DFT results

At the r2SCAN level, Sr2BiVO6 (Cmc21) (remark: signs depend on the cell's orientation) shows a r13 (ionic) of 1.66 pm/V, a r23 (ionic) of 0.91 pm/V, a r42 (ionic) of 0.74 pm/V, a r51 (ionic) of 0.36 pm/V and a r33 (ionic) of 0.32 pm/V.

At the r2SCAN level, YCo3Ag3 (I4/mmm) (remark: the magnetic order is undecided) shows a magnetic moment per atom of 0.67 Bohr magnetons per atom.

According to r2SCAN, Sr₂Pb(OH)₈ (P2₁/c) has a n(Pb 6s) per atom summed over filled states of 0.9, a centroid of the occupied Pb 6s PDOS (E_VBM = 0) of -7.03 eV, a n(Pb 6p) per atom summed over filled states of 1.0, a centroid of the occupied Pb 6p PDOS (E_VBM = 0) of -3.39 eV, a n(O 2p) per atom summed over filled states of 5.1 and a centroid of the occupied O 2p PDOS (E_VBM = 0) of -1.93 eV.

According to r2SCAN with HSE06 band edges, Nb on Mo's site in LiInMo3O8 (P3m1) has a no. of unpaired electrons for defect charge +1 of 0.00, a no. of unpaired electrons for defect charge 0 of 1 and a no. of unpaired electrons for defect charge -1 of 0.00.